Calculations on trigonal Al2NP (No. 156) with DFT-LDA yield a unit-cell volume (4 atoms) of 58.73 Å³ and a volume per atom of 14.68 Å³.